Simulation summary

Meep, on PBEsol run on LaMgBi2 [P4/nmm], gap: HSE06, wavelength: 248, period: 100, width: 30, height: 150 finished: ER of the wire-grid polarizer (WGP) at 248 nm = 22.2 dB, WGP transmittance at 248 nm = 51 %
Meep, on r²SCAN run on Ba3Ru2O7 [I4/mmm] finished: ER of the wire-grid polarizer (WGP) at 248 nm = 16.3 dB, WGP transmittance at 248 nm = 58 %
an index that was given by hand run on Ca4LaBiTe4 [I4/m], gap: HSE06, wavelength: 248, period: 100, width: 30, height: 150 (remark: with an index that was given by hand) finished: ER of the wire-grid polarizer (WGP) at 248 nm = 62.9 dB, WGP transmittance at 248 nm = 41 %, film n at 248 nm = 2.80, film extinction coefficient at 248 nm = 1.61
Meep, on r²SCAN run on LaNiHg [Cmcm] finished: ER of the wire-grid polarizer (WGP) at 248 nm = 17.8 dB, WGP transmittance at 248 nm = 44 %